Mn₂Te₃O₉ in #176 | r2SCAN (remark: another spin order may be lower) | total spin moment per formula unit 7.99 μB
Ba₄TiReO₈ in #65 | r2SCAN | total spin moment per formula unit 0.00 μB